| Formula | Symmetry | Case | Functional | Bulk modulus K [GPa] |
|---|---|---|---|---|
| RuCo<sub>4</sub>Ni<sub>3</sub> | Pmm2, #25 | - | DFT-PBEsol | 245 |
| Cs2PdI2Br4 | I4/mmm, #139 | - | r²SCAN+rVV10 | 18 |
| YPtGe | Pnma | - | DFT (LDA) | 144 |
| Sr<sub>2</sub>GaBiSb | Pmmn, #59 | - | r²SCAN+rVV10 | 33 |
| Y<sub>4</sub>PtTe<sub>2</sub>S | P2/m, #10 | - | r²SCAN+rVV10 | 70 |
| U<sub>2</sub>Ru<sub>3</sub>P | R-3m, #166 | - | DFT-r2SCAN | 213 |
| Ca<sub>2</sub>MgNSb | P4/mmm, #123 | - | PET-OMat-S (machine-learned potential) | 60 |
| Ga<sub>6</sub>AsBi<sub>5</sub> | R3, #146 | - | PET-OMAD-S (machine-learned potential) | 42 |
| Mn2Co2SiGe | P-6m2 | 1 + 1 superlattice | DFT-PBEsol | 206 |
| Sc<sub>2</sub>GaAl<sub>3</sub> | R-3m, #166 | - | HSE03 | 92 |
| cobalt trifluoride | C2/c, #15 | - | r²SCAN+U | 35 |
| Mg<sub>4</sub>Rh<sub>2</sub>SnSi | P-6m2, #187 | - | DFT-r2SCAN | 95 |
| Y<sub>3</sub>Hf<sub>4</sub>N<sub>8</sub> | C2/m, #12 | - | DFT-r2SCAN | 202 |
| CoPtSbO<sub>6</sub> | P4<sub>2</sub>nm, #102 | - | r²SCAN+U | 230 |
| Mg<sub>2</sub>CdZn<sub>2</sub>Se<sub>5</sub> | I-4m2, #119 | - | DFT-HSE06 | 54 |
| Ba3ScTe5 | P63/mcm | - | r²SCAN+rVV10 | 36 |
| Mg<sub>3</sub>Zr<sub>12</sub>Ti | P4/mmm, #123 | - | DFT-r2SCAN | 84 |
| ZrV<sub>6</sub>Mn<sub>2</sub> | C2/m, #12 | - | DFT-PBEsol | 195 |
| Cs<sub>2</sub>SCl<sub>2</sub>Br<sub>4</sub> | I4/mmm, #139 | - | PET-OMat-S+D3(BJ) (machine-learned potential) | 13 |
| C<sub>6</sub>H<sub>4</sub>CdN<sub>4</sub>S<sub>2</sub> | P2<sub>1</sub>/m, #11 | - | r²SCAN+rVV10 | 12 |